Compound  Space group  Method  Result
MoInO4F  C2/m  r²SCAN  maximum phonon wavenumber 1008 cm^-1; frequency of the highest longitudinal optical (LO) mode at the Γ point 1008 cm^-1
NbZrTe4  C2/m  rVV10  average volume per atom 29.4 Å³/atom